Calculated properties

| Formula | Space group | Theory | Result |
|---|---|---|---|
| Ba6SrMg2 | C2/m, #12 | r²SCAN | electric field gradient Vzz at Sr -1.18 ×10²¹ V/m²; EFG asymmetry (Sr) 0.24; magnitude of CQ(Sr) 8.68 MHz; highest zero-field quadrupole resonance frequency of the Sr nuclei 1.44 MHz; electric field gradient Vzz at Mg -0.30 ×10²¹ V/m²; EFG asymmetry (Mg) 0.74 |
| K2U(BO3)2 | R-3m, #166 | r2SCAN+U | electric field gradient Vzz at K 1.82 ×10²¹ V/m²; EFG asymmetry (K) 0.01; magnitude of CQ(K) 2.65 MHz; highest zero-field quadrupole resonance frequency of the K nuclei 1.33 MHz; electric field gradient Vzz at B 2.68 ×10²¹ V/m²; EFG asymmetry (B) 0.02 |
| CuAu6In3 | R-3, #148 | r²SCAN | electric field gradient Vzz at In -7.32 ×10²¹ V/m²; EFG asymmetry (In) 0.12; magnitude of CQ(In) 137 MHz; highest zero-field quadrupole resonance frequency of the In nuclei 22.8 MHz |
| Cu6AuZn12 | R-3, #148 | r²SCAN | electric field gradient Vzz at Cu 0.70 ×10²¹ V/m²; EFG asymmetry (Cu) 0.76; magnitude of CQ(Cu) 3.72 MHz; highest zero-field quadrupole resonance frequency of the Cu nuclei 2.03 MHz |
| CeCrPO | P4/nmm, #129 | r²SCAN | electric field gradient Vzz at Cr 3.19 ×10²¹ V/m²; EFG asymmetry (Cr) 0.20; magnitude of CQ(Cr) 11.6 MHz; highest zero-field quadrupole resonance frequency of the Cr nuclei 5.82 MHz; electric field gradient Vzz at P -0.99 ×10²¹ V/m²; EFG asymmetry (P) 0.72 |
| NaCuTiSeS2 | Cmcm, #63 | r²SCAN | electric field gradient Vzz at Na 0.29 ×10²¹ V/m²; EFG asymmetry (Na) 0.59; magnitude of CQ(Na) 0.727 MHz; highest zero-field quadrupole resonance frequency of the Na nuclei 0.384 MHz; electric field gradient Vzz at Cu 1.26 ×10²¹ V/m²; EFG asymmetry (Cu) 0.95 |
| Tm2Au2In | P4/mbm, #127 | r²SCAN | electric field gradient Vzz at In 7.05 ×10²¹ V/m²; EFG asymmetry (In) 0.00; magnitude of CQ(In) 132 MHz; highest zero-field quadrupole resonance frequency of the In nuclei 21.9 MHz |
| NiPt | I4_1/amd, #141 | r²SCAN | electric field gradient Vzz at Ni -1.02 ×10²¹ V/m²; EFG asymmetry (Ni) 0.00; magnitude of CQ(Ni) 3.98 MHz; highest zero-field quadrupole resonance frequency of the Ni nuclei 1.99 MHz |
| Cs5O2 | C2/c | r2SCAN+rVV10 | electric field gradient Vzz at O -2.06 ×10²¹ V/m²; EFG asymmetry (O) 0.59; magnitude of CQ(O) 1.27 MHz; highest zero-field quadrupole resonance frequency of the O nuclei 0.360 MHz |
| Cr2MoSiO6 | P1, #1 | r2SCAN+U | electric field gradient Vzz at Mo 5.38 ×10²¹ V/m²; EFG asymmetry (Mo) 0.26; magnitude of CQ(Mo) 2.86 MHz; highest zero-field quadrupole resonance frequency of the Mo nuclei 0.847 MHz; electric field gradient Vzz at Si 1.90 ×10²¹ V/m²; EFG asymmetry (Si) 0.02 |
| HfTa4Mn5 | P4/mmm, #123 | r²SCAN | electric field gradient Vzz at Hf -5.65 ×10²¹ V/m²; EFG asymmetry (Hf) 0.00; magnitude of CQ(Hf) 460 MHz; highest zero-field quadrupole resonance frequency of the Hf nuclei 98.6 MHz |
| Ca3CdCl8 | R-3m, #166 | r2SCAN+rVV10 | electric field gradient Vzz at Ca 1.52 ×10²¹ V/m²; EFG asymmetry (Ca) 0.08; magnitude of CQ(Ca) 1.50 MHz; highest zero-field quadrupole resonance frequency of the Ca nuclei 0.322 MHz; electric field gradient Vzz at Cd 2.79 ×10²¹ V/m²; EFG asymmetry (Cd) 0.00 |
| CsRb2Tl3Cl6 | C2/m | r2SCAN+rVV10 | electric field gradient Vzz at Cs -2.97 ×10²¹ V/m²; EFG asymmetry (Cs) 0.09; magnitude of CQ(Cs) 0.247 MHz; highest zero-field quadrupole resonance frequency of the Cs nuclei 0.053 MHz; electric field gradient Vzz at Rb -1.27 ×10²¹ V/m²; EFG asymmetry (Rb) 0.15 |
| Mg3RhIn3 | C2/m, #12 | r²SCAN | electric field gradient Vzz at Rh -3.57 ×10²¹ V/m²; EFG asymmetry (Rh) 0.56 |
| mixed-valence perovskite CsAuCl3 | - | r2SCAN+rVV10 | electric field gradient Vzz at Cs 0.49 ×10²¹ V/m²; EFG asymmetry (Cs) 0.00; magnitude of CQ(Cs) 0.041 MHz; highest zero-field quadrupole resonance frequency of the Cs nuclei 0.009 MHz |
| Cs3Ag2PbCl9 | P-3m1, #164 | r2SCAN+rVV10 | electric field gradient Vzz at Ag -0.02 ×10²¹ V/m² |